Computed values

crystal; space group; functional; result
YAg(SO4)2; P21/m, #11; r2SCAN meta-GGA; "me* (DOS) 0.64 m0; conduction band effective density of states Nc at room temperature 1.3e+19 cm⁻³; energy separation between the two lowest conduction bands 1.05 eV; hole eff. mass 2.2 m0; valence-band density-of-states effective mass 6.2 m0; VB effective density of states at room temperature 3.9e+20 cm⁻³"
Ba2GaWO6; R-3m, #166; r²SCAN+U; "me* (DOS) 14 m0; conduction band effective density of states Nc at room temperature 1.3e+21 cm⁻³; E(next same-spin CB) − E(lowest CB) 0.00 eV; separation between the spin-up and spin-down conduction band minima 0.40 eV; hole eff. mass 4.2 m0; valence-band density-of-states effective mass 7.6 m0"